Calculated properties

YAuSn (P63mc), holes
functional: HSE06 + spin-orbit coupling
Seebeck coefficient α for a doping density of 1e+18/cm³ at 300 K: -15 μV/K
Seebeck coefficient α for a doping density of 1e+19/cm³ at 300 K: -15 μV/K
Seebeck coefficient α for a doping density of 1e+20/cm³ at 300 K: -11 μV/K
Seebeck coefficient α for a doping density of 1e+21/cm³ at 300 K: 2 μV/K

Pr$_{2}$NCl$_{3}$ (Ibam), hole-type charge carriers
functional: HSE06 hybrid DFT
Seebeck coefficient α for a doping density of 1e+18/cm³ at 300 K: 719 μV/K
Seebeck coefficient α for a doping density of 1e+19/cm³ at 300 K: 521 μV/K
Seebeck coefficient α for a doping density of 1e+20/cm³ at 300 K: 323 μV/K
Seebeck coefficient α for a doping density of 1e+21/cm³ at 300 K: 135 μV/K

KCd(CO$_{3}$)F (P$\bar{6}$c2), electron carriers
functional: HSE06 + spin-orbit coupling
Seebeck coefficient α for a doping density of 1e+18/cm³ at 300 K: -417 μV/K
Seebeck coefficient α for a doping density of 1e+19/cm³ at 300 K: -225 μV/K
Seebeck coefficient α for a doping density of 1e+20/cm³ at 300 K: -75 μV/K

Ba$_{4}$As$_{2}$S (I$\bar{4}$2d), hole-type charge carriers
functional: r2SCAN + spin-orbit coupling
Seebeck coefficient α for a doping density of 1e+18/cm³ at 300 K: 573 μV/K
Seebeck coefficient α for a doping density of 1e+19/cm³ at 300 K: 379 μV/K
Seebeck coefficient α for a doping density of 1e+20/cm³ at 300 K: 200 μV/K
Seebeck coefficient α for a doping density of 1e+21/cm³ at 300 K: 43 μV/K